Simulation summary

formula & symmetry & functional & remark & intrinsic electrical conductivity divided by the relaxation time at 300 K [×10¹⁸ per Ω m s] & intrinsic electrical conductivity divided by the relaxation time at 600 K [×10¹⁸ per Ω m s] & intrinsic electrical conductivity divided by the relaxation time at 900 K [×10¹⁸ per Ω m s] \\
\hline
SrZnSn & P63/mmc & r2SCAN + SOC & The undoped crystal's own electrons and holes change the coefficient by 10 μV/K or more up to 10²⁰ per cm³ at 300 K, up to 10²⁰ at 600 K and up to 10²⁰ at 900 K, and the second set's often at heavier doping and lower temperature too. Those values, of which some even have their sign reversed, hang on the overlap, and on giving electrons and holes the same relaxation time. r2SCAN can close a real gap. HSE06 gives these bands no gap & 28 & 33 & 40 \\